Computed values

AuAsO4 (C2/c) was studied in r2SCAN, where its mass per unit volume equals 6.06 g cm⁻³, its decomposition energy ΔEd (compound minus competing phases) equals -45 meV/atom and its cohesive energy Ec equals 3.75 eV/atom.

Mg16GaAl12 (Cm) was studied in r2SCAN, where its elastic constant C11 equals 103 GPa, its elastic constant C12 equals 29.5 GPa, its elastic constant C13 equals 30.9 GPa, its elastic constant C22 equals 88.8 GPa, its elastic constant C23 equals 48.6 GPa and its elastic constant C33 equals 81.4 GPa.

IrCo4 (C2/m) (uniaxially strained by -1.6% along [100]) was studied in PBEsol, where its density of states within about 0.2 eV of the Fermi energy equals 1.514 states/eV per atom, its spin polarization around the Fermi energy equals -17.45 %, its largest local magnetic moment (spin contribution) equals 1.477 Bohr magnetons, its elastic strain energy equals 3.636 meV/atom and its longitudinal stress in uniaxial tension (+) or compression (−) equals -6.277 GPa.

CaPdPtGa5 (Imm2) was studied in r2SCAN, where its mean atoms-in-molecules (AIM) basin volume for Ca equals 14.5 Å³, its mean atoms-in-molecules (AIM) basin volume for Pd equals 21.9 Å³, its mean atoms-in-molecules (AIM) basin volume for Pt equals 24.8 Å³ and its mean atoms-in-molecules (AIM) basin volume for Ga equals 16.7 Å³.

Within r2SCAN, Sr2Ag2AsP (P-6m2) is found to have a mean atoms-in-molecules (AIM) basin volume for Sr of 19.0 Å³, a mean atoms-in-molecules (AIM) basin volume for Ag of 23.5 Å³, a mean atoms-in-molecules (AIM) basin volume for As of 30.4 Å³ and a mean atoms-in-molecules (AIM) basin volume for P of 29.3 Å³.

Within r²SCAN+rVV10 with HSE06 band edges, In vacancy in wurtzite InAs (P63mc) is found to have a charge-state transition level (+/0) referenced to the VBM of 0.46 eV and a charge-state transition level (+/0) under the CBM of 0.00 eV.

Within r²SCAN+D3(BJ)-ATM, Zn at the Pd position (11-fold site) in VPd5As (P4/mmm) (1/20 substitution) is found to have a density of states within about 0.4 eV of the Fermi energy of 0.541 states/eV per atom, a spin polarization around the Fermi energy of 49.46 %, a cell spin magnetic moment of 9.363 Bohr magnetons and a largest local magnetic moment (spin contribution) of 2.173 Bohr magnetons.

Cd2SnGeAs4 (I-4) was studied in HSE06, where its calculated direct band gap equals 0.352 eV.

Within r2SCAN, Ga2B4As3Sb3 (P3m1) is found to have a calculated direct band gap of 0.383 eV.

BaCaMgP2 (Cmc21) was studied in HSE06 + spin-orbit coupling, where its thermoelectric power of the undoped crystal at 900 K equals -233 μV K⁻¹.

Ba on Cs's site in CsErZnSe3 (Cmcm) (in the growth that favours it most) was studied in r²SCAN+rVV10 with HSE06 band edges, where its defect formation enthalpy with the Fermi energy at midgap equals 0.53 eV.

Within r2SCAN, Pd2AuZn (P4/mmm) is found to have a modulus of rigidity of 45.9 GPa, a Young's modulus of 126 GPa, a Poisson ratio of 0.37, a mass per unit volume of 13.1 g cm⁻³, an inverse volume compressibility of 163 GPa and a universal elastic anisotropy index of 2.4.

Within r2SCAN, the (010) surface of SnP4O11 (Cmce) (outermost layer Sn, subsurface 2 O, from the bulk band edges) is found to have a surface IP of 7.1 eV.

ScPt2Ni (I4/mmm) was studied in PET-OMat-S (machine-learned potential), where its modulus of rigidity (Hill average) equals 67.63 GPa, its polycrystalline Young's modulus (Hill) equals 179.2 GPa, its single-crystal elastic constant C11 equals 226.4 GPa, its single-crystal elastic constant C12 equals 138.6 GPa, its single-crystal elastic constant C13 equals 143.0 GPa and its single-crystal elastic constant C33 equals 236.2 GPa.

Within r²SCAN + spin-orbit coupling, PtSiSb (Pbca) (remark: The undoped crystal's own electrons and holes change the coefficient by 10 μV/K or more up to 10¹⁸ per cm³ at 300 K, up to 10¹⁹ at 600 K and up to 10²⁰ at 900 K, and the second set's often at heavier doping and lower temperature too. Those values hang on the gap, and on giving electrons and holes the same relaxation time. HSE06 gives these bands a gap of 0.40 eV) is found to have an intrinsic conductivity per unit relaxation time (σ/τ) at T = 300 K of 0.046 ×10¹⁸ per Ω m s, an intrinsic conductivity per unit relaxation time (σ/τ) at T = 600 K of 1.1 ×10¹⁸ per Ω m s and an intrinsic conductivity per unit relaxation time (σ/τ) at T = 900 K of 3.9 ×10¹⁸ per Ω m s.

CoC6O2N6H8 (C2/m) was studied in r²SCAN+rVV10, where its effective mass of electrons along the crystallographic b axis equals 1.9 m_e, its me* (9° from [001]) equals 19 m_e and its effective mass of electrons at an angle of 9° to the normal of the (100) plane equals 30 m_e.

Ba3Pt7Ag2 (R-3m) was studied in r2SCAN, where its bulk modulus K equals 118 GPa.

Ca2ZnSb2 (Cmc21) was studied in r2SCAN, where its NLO coefficient d_powder equals 62.1 pm/V, its maximum SHG coefficient d for parallel pump and harmonic polarizations equals 123 pm/V and its Miller coefficient equals 0.060 pm/V.

SrUO2(TeO3)2 (C2/m) was studied in r²SCAN+rVV10, where its ΔE_hull equals 28 meV/atom, its cohesive energy Ec equals 5.27 eV/atom, its mass per unit volume equals 6.13 g cm⁻³ and its energy of formation including the spin-orbit interaction equals -2.293 eV/atom.

Ba2MnNbO6 (C2/c) was studied in r²SCAN+U, where its r.m.s. amplitude of vibration of niobium parallel to the a axis at 298 K equals 0.056 Å, its rms displacement of Nb along the b axis at 298 K equals 0.055 Å, its root mean square atomic displacement (Nb, ∥ c, 298 K) equals 0.056 Å, its r.m.s. amplitude of vibration of oxygen parallel to the a axis at 298 K equals 0.081 Å, its rms displacement of O along the b axis at 298 K equals 0.082 Å and its root mean square atomic displacement (O, ∥ c, 298 K) equals 0.080 Å.

Electrons in the conduction band of SnTe (Pnma) was studied in HSE06 + spin-orbit coupling, where its (S²σ/τ)_max at T = 600 K equals 36 ×10¹⁰ W/(m K² s) and its (S²σ/τ)_max at T = 900 K equals 63 ×10¹⁰ W/(m K² s).

Within HSE06, inverse spinel FeGa2O4 (Imma) is found to have a net magnetic moment μ of 0.0 μ_B/atom.

Within HSE06, K2SrNiN6O12 (Fm-3) is found to have a calculated maximum bandgap in the neighbourhood of the Fermi energy of 3.671 eV, a calculated energy gap between occupied and unoccupied states of 3.671 eV and a largest local magnetic moment (spin contribution) of 1.584 Bohr magnetons.

Within r²SCAN+rVV10, ZrVSbO7 (P21/m) is found to have a calculated band gap of 3.6 eV.